SnSi₅N₈ (R3̄m, No. 166) was studied in GFN1-xTB (tight binding), where its cell volume (hexagonal axes) equals 389.6 Å³, its number of formula units Z equals 3 and its volume per atom equals 9.275 Å³.